Simulation summary

1. BaCa2P2 [P-3m1]: DFT (r2SCAN) lowest optical-branch frequency at the BZ center (negative for an imaginary mode) 84.01 cm⁻¹, linear CTE α_avg (300 K) 11.89 ppm/K, linear thermal expansivity normal to the c-axis at room temperature 10.31 ppm/K, linear thermal expansion coefficient parallel to the c axis at room temperature 15.06 ppm/K, mode-averaged Grüneisen parameter at room temperature 1.188, CP(T = 300 K) 118.65 J/(mol K)
2. Ba2MgZn4Ga3 [P-4m2]: DFT (r2SCAN) E_hull 53 meV per atom, E_coh 2.35 eV per atom, electronic DOS g(EF) 0.44 per eV per atom, γ_bare 10.3 mJ/(mol K²), density ρ 5.64 g/cm³